First-principles data

Cs₂TlAgF₆ (space group Fm3̄m, #225) was studied in r²SCAN, where its density equals 5.98 g/cm³, its energy above competing phases equals -40 meV/atom and its cohesive energy equals 3.48 eV/atom.

Zr₃FeAl₃Ge₂ (space group P6̄2m, #189) was studied in r²SCAN, where its density equals 6.03 g/cm³, its cohesive energy equals 5.10 eV/atom and its states at Fermi level equals 0.461 per eV per atom.